SevenNet-0 (machine-learned potential) gives HfN<sub>6</sub>TaV<sub>4</sub> (P3m1) (remark: doubtful: it relaxed to a cell whose proportions differ from the given one's by over 8%) a cell volume (Z = 1) of 113.2 Å³.
DFT-LDA predicts that Ge3Si (R3m) has a cell volume (hexagonal axes) of 254.3 Å³, a number of atoms in the cell of 12 and a volume per atom of 21.19 Å³.
GGA-PBEsol gives AuGa<sub>4</sub> (Ccce) a cell volume (Z = 4) of 366.7 Å³.
HSE06 hybrid DFT gives monoclinic Ag2Bi2LiRb3 (Pm) a cell volume of 299.5 Å³ and a number of atoms in the cell of 8.
r2SCAN meta-GGA gives Al<sub>2</sub>NiRu (P4/mmm) a cell volume (Z = 1) of 50.34 Å³.
GGA-PBEsol gives Cu3Au-type InLa<sub>3</sub> a cell volume (Z = 1) of 125.2 Å³.
DFT-LDA gives h-BN (P6<sub>3</sub>/mmc) a cell volume of 34.78 Å³ and a number of formula units Z of 2.
SevenNet-0 (machine-learned potential) gives Ga<sub>5</sub>P<sub>4</sub>Sb (R3m) a cell volume (hexagonal axes) of 668.1 Å³ and a number of formula units Z of 3.
r2SCAN meta-GGA gives ZrTi2Al4 (I4/mmm) a cell volume of 240.1 Å³, a number of atoms in the cell of 14 and a volume per atom of 17.15 Å³.
PET-OMat-S (machine-learned potential) gives TiMo3Co8 (P3m1) a cell volume of 144.8 Å³ and a number of formula units Z of 1.
CHGNet 0.3.0 (machine-learned potential) gives ZnTe (R3m) a cell volume (hexagonal axes, Z = 18) of 1068 Å³.
GGA-PBE predicts that HfO<sub>4</sub>Si (F-43m) has a cell volume (Z = 4) of 552.7 Å³.
r2SCAN meta-GGA gives C<sub>3</sub>MnN<sub>3</sub>Na (R-3) a cell volume (hexagonal axes) of 692.6 Å³ and a number of atoms in the cell of 48.
r2SCAN meta-GGA predicts that CuTiZr (Cm) has a cell volume of 103.4 Å³ and a number of atoms in the cell of 6.
revTPSS gives AlGaP<sub>2</sub> (R3m) a cell volume (hexagonal axes, 12 atoms) of 245.4 Å³.
GGA-PBEsol predicts that Bi<sub>3</sub>Sb<sub>2</sub>Se (C2/m) has a cell volume of 359.5 Å³, a number of formula units Z of 2 and a volume per atom of 29.96 Å³.
GGA-PBEsol gives Y4As3P (Pm-3m) a cell volume (8 atoms) of 186.6 Å³.
r2SCAN+rVV10 gives BiInO<sub>4</sub> (P2/c) a cell volume of 155.5 Å³ and a number of formula units Z of 2.
GGA-PBE gives AgIr<sub>3</sub> (Pm-3m) a cell volume (4 atoms) of 60.68 Å³.
GGA-PBE predicts that CCrMoN (Cm) has a cell volume (Z = 2) of 78.47 Å³ and a volume per atom of 9.809 Å³.
EAM (force field) gives CuMo<sub>3</sub> (Pm-3n) a cell volume of 123.9 Å³, a number of atoms in the cell of 8 and a volume per atom of 15.49 Å³.
GGA-PBE gives Cu<sub>4</sub>InMnSm (Pnma) a cell volume (28 atoms) of 459.8 Å³.
r2SCAN+rVV10 gives Y2Os2I (P-6m2) a cell volume of 131.6 Å³ and a number of atoms in the cell of 5.
GGA-PBEsol predicts that CdMg<sub>2</sub>O<sub>8</sub>Sn<sub>2</sub>Zn (Imm2) has a cell volume of 339.0 Å³ and a number of atoms in the cell of 28.